Simulation summary

NaLiReF6 (space group P-31c) by r2SCAN -> cell volume V (Z = 2) 229.3 Å³, volume per atom 12.74 Å³
MgAg<sub>6</sub>Sn (space group P-6m2) by r2SCAN -> conventional cell volume 145.0 Å³, number of atoms in the cell 8, volume per atom 18.13 Å³
InSbSe<sub>3</sub> (space group R3m) by PBE+D3(BJ) -> volume of the conventional unit cell (hexagonal axes, Z = 3) 383.4 Å³
Mg7In (space group P-6m2) by LDA -> unit cell volume (Z = 1) 172.8 Å³, volume per atom 21.60 Å³